Simulation summary

With r²SCAN+SOC, we obtain for hole carriers in Cu$_2$ZnSiTe$_2$Se$_2$ (Fmm2, #42) (remark: The undoped crystal's own electrons and holes change the coefficient by 10 μV/K or more up to 10¹⁹ per cm³ at 600 K and up to 10¹⁹ at 900 K, and the second set's often at heavier doping and lower temperature too. Those values, of which some even have their sign reversed, hang on the gap, and on giving electrons and holes the same relaxation time. r2SCAN usually makes a gap too narrow. HSE06 gives these bands a gap of 0.85 eV) a highest power factor over relaxation time (with a coefficient of at least 100 microvolt per K, 300 K) of 7.7 ×10¹⁰ W/(m K² s).
Calculations on LuAsSe (Pnma, #62) with r2SCAN meta-GGA (remark: metallic, and in good metals electrons carry most of the heat) yield a bulk over shear modulus of 1.52, a longitudinal sound speed of 4.27 km/s, a transverse sound speed of 2.53 km/s, a mean sound speed of 2.80 km/s, a Debye temperature of 301 K and a minimum lattice thermal conductivity of 0.68 W/(m K).
With r²SCAN+rVV10, we obtain for tetragonal Ga$_2$AsP(001) [zincblende (100)] with a tetragonal TlSe(110) overlayer a work of separation of 0.46 J/m², a shortest distance across of 2.43 Å and an interface dipole of -1.02 eV.
With r2SCAN meta-GGA, we obtain for MgZrIr2 (P4/mmm) a wavelength (dip in reflectance) of 410 nm and a reflectance (dip in reflectance) of 39 %.
With r2SCAN meta-GGA, we obtain for a neutral Sn vacancy in ZrNi4Sn (F-43m) (Sn-rich) a formation energy of 1.09 eV.
Calculations on CsCr$_3$Se$_3$ (P6$_3$/m, #176) with r2SCAN meta-GGA yield a quadrupole coupling size (Cr) of 9.83 MHz, a highest NQR line (Cr) of 5.50 MHz, a field gradient Vzz (Se) of -6.20 ×10²¹ V/m² and a field gradient's asymmetry (Se) of 0.36.
With DD-r²SCANH, we obtain for a neutral S-on-Hg antisite (next to 2 Cl) in K2Hg2SO3Cl4 (P21/m) (24-atom cell) (remark: doubtful: the moment doesn't fit the electron count, so bands are partly filled on this k-mesh) a net spin moment of the cell of 1 μB and a largest spin moment on one atom of 0.437 μB.
With r²SCAN+rVV10, we obtain for NaAsF$_4$ (P2$_1$/c, #14) a mean electron effective mass of 3.30 m_e.
Calculations on Zr2Ta3Ga4 (P21/c) with r2SCAN meta-GGA yield a states at the Fermi level per eV per atom of its element (Zr 4d) of 0.73, a states at the Fermi level per eV per atom of its element (Ta 5d) of 0.77, a states at the Fermi level per eV per atom of its element (Ga 4s) of 0.009 and a states at the Fermi level per eV per atom of its element (Ga 4p) of 0.12.
Calculations on BaCa$_4$Cd (P4/mmm, #123) (-1.5% (001) biaxial strain) with HSE06 hybrid DFT yield a lowest optical phonon at the zone centre (negative if imaginary) of 38.12 cm⁻¹.
With HSE06+SOC, we obtain for holes in PON (Cc) a Seebeck coefficient at 600 K (doping 1e+18 per cm³) of 691 μV/K, a Seebeck coefficient at 600 K (doping 1e+19 per cm³) of 493 μV/K, a Seebeck coefficient at 600 K (doping 1e+20 per cm³) of 301 μV/K and a Seebeck coefficient at 600 K (doping 1e+21 per cm³) of 145 μV/K.
With HSEsol, we obtain for the (110) surface of NaCaCoH6 (F-43m) (4.9 Å film) a theoretical band gap of 4.69 eV.
Calculations on Sb substituting for Sn (site 2 of 2) in HfNbSn2S8 (P3m1) (1 in 6) with DFT (PBEsol) yield a density of states within about 0.4 eV of the Fermi level of 0.261 states/eV per atom.
With r²SCAN+U+rVV10, we obtain for NiSb$_2$F$_{12}$ (nickel(II) hexafluoroantimonate) (P-1, #2) an electron mass (at 15° from the normal to the ac plane) of 0.70 m_e, an electron mass (at 24° from [10−1]) of 0.75 m_e and an electron mass (at 13° from [101]) of 0.78 m_e.
Calculations on Tl3ThF7 (No. 8) with r2SCAN meta-GGA yield a mean electron effective mass of 1.10 m_e.
With r²SCAN shifted to the HSE06 gap, we obtain for TlCeO(PO$_4$) (C2/c, #15) a refractive index at long wavelengths of 1.98, an electronic permittivity of 3.93, a refractive index at 589 nm of 2.06, a birefringence at long wavelengths of 0.140, a birefringence at 589 nm of 0.142 and a Abbe number of 15.